Computed values

Compound & Symmetry & System & Method & Remark & Result \\
\hline
MnGa$_2$SeS$_3$ & No. 1 & - & r2SCAN and HSE06 & signs depend on the cell's orientation & piezoelectric coefficient d$_{31}$ -0.9 pC/N; piezoelectric coefficient d$_{32}$ 1.8 pC/N; piezoelectric coefficient d$_{33}$ -0.7 pC/N; piezoelectric coefficient d$_{34}$ 0.3 pC/N; piezoelectric coefficient d$_{35}$ -1.0 pC/N; piezoelectric coefficient d$_{36}$ 5.9 pC/N \\
TiNb$_3$Zn & No. 107 & spin-orbit: if heavy & isotropic Eliashberg theory in r2SCAN & - & T$_c$ (isotropic Migdal–Eliashberg) 10.2 K \\
ScPt7P2 & I4/mmm & - & DFT-r2SCAN & - & Im ε$_{inter}$ at ħω = 3 eV 18; Im ε$_{inter}$ at ħω = 5 eV 10 \\
HfSi$_2$N$_4$ & No. 15 & - & DFT-r2SCAN & - & volume 11 A^3/atom \\
C$_{13}$H$_{13}$NO$_2$S & No. 2 & - & r2SCAN+rVV10 & - & d$_{NN}$(C–H) 1.08 Å; d$_{NN}$(C–O) 1.22 Å; shortest C–C distance 1.34 Å; d$_{NN}$(C–N) 1.37 Å; d$_{NN}$(C–S) 1.74 Å \\
beta-MgMoO$_4$ & - & +4.5% uniaxial strain parallel to [100] & DFT-r2SCAN & doubtful & direction-averaged hole mass m$_h$ (harmonic mean) 5.866 m0 \\
CdOH & No. 12 & - & r2SCAN+rVV10 & - & calculated direct gap E$_g$^dir 2.15 eV \\
KAgPuCl$_5$ & No. 15 & - & r2SCAN+rVV10 shifted to the HSE06 gap & - & refractive index at 33° from [001] at a wavelength of 589 nm 1.70; index of refraction at 52° to the a-axis for a wavelength of 589 nm 1.71; real part of the refractive index for E ∥ b at 589 nm 1.72 \\
Sc4In2AlN7 & Cm & neutral Sc vacancy (site 4 of 4), 42-atom cell, from the pure elements & optPBE-vdW & doubtful: it includes the strain energy of another functional's geometry & formation energy E$_f$ 8.6 eV \\
TiAsO$_4$ & No. 8 & - & r2SCAN+U & - & E$_f$ -2.3 eV atom⁻¹ \\
PdCu$_3$ & No. 25 & - & AM05 & - & N(E) within ~0.2 eV of E$_F$ 0.324 states/eV per atom; avg. Fermi velocity v$_F$ 7.067 10⁵ m/s \\
Sr$_3$Ga$_4$Si$_2$ & No. 12 & - & DFT-r2SCAN & - & Im ε$_{inter}$ at ħω = 0.5 eV 16; Im ε$_{inter}$ at ħω = 0.75 eV 8.8; Im ε$_{inter}$ at ħω = 1 eV 9.1; Im ε$_{inter}$ at ħω = 1.25 eV 8.0; Im ε$_{inter}$ at ħω = 1.5 eV 7.6; Im ε$_{inter}$ at ħω = 2 eV 15 \\